Computed values

Within r2SCAN+rVV10, Mn3GeS7 in P1 is found to have an interlayer spacing in the crystal of 5.61 Å and a shortest interlayer contact distance d_min of 3.45 Å.